According to r²SCAN+rVV10, a-Si88H12 (density 2.258 g/cm³) (remark: a learned potential made the glass) has a minimum thermal conductivity κ_min at room temperature from the Cahill model of 1.1 W m-1 K-1, a Cahill-Pohl minimum thermal conductivity at high temperature of 1.3 W m-1 K-1, a longitudinal acoustic velocity of 7.53 km/s and a shear-wave velocity V_S of 4.28 km/s. At the r²SCAN+rVV10 level, amorphous 22La2O3–11GeO2–67.1TeO2 (mol%) (remark: a learned potential made the glass) shows a minimum thermal conductivity κ_min at room temperature from the Cahill model of 0.57 W m-1 K-1, a Cahill-Pohl minimum thermal conductivity at high temperature of 0.60 W m-1 K-1, a longitudinal acoustic velocity of 3.37 km/s and a shear-wave velocity V_S of 1.81 km/s. According to r²SCAN+rVV10, amorphous 69SnO2–31ZnO (mol%) (remark: a learned potential made the glass) has a minimum thermal conductivity κ_min at room temperature from the Cahill model of 0.96 W m-1 K-1, a Cahill-Pohl minimum thermal conductivity at high temperature of 1.1 W m-1 K-1, a longitudinal acoustic velocity of 5.21 km/s and a shear-wave velocity V_S of 2.66 km/s. According to r²SCAN+rVV10, a-Si0.53Ca0.47O1.19N0.227 (remark: a learned potential made the glass) has a minimum thermal conductivity κ_min at room temperature from the Cahill model of 1.1 W m-1 K-1, a Cahill-Pohl minimum thermal conductivity at high temperature of 1.3 W m-1 K-1, a longitudinal acoustic velocity of 6.43 km/s and a shear-wave velocity V_S of 3.53 km/s.